Simulation summary

| Formula | Space group | Theory | Magnetic moment [μB per formula unit] |
|---|---|---|---|
| Li₇Cu₅Mn₁₂O₃₂ | P1 | r2SCAN+U | 32.00 |